[GGA-PBE] GdPb3 in Pm-3m: total magnetic moment = 0.00 μB per formula unit
[r²SCAN] MnSb in Pmma: total magnetic moment = 0.00 μB per formula unit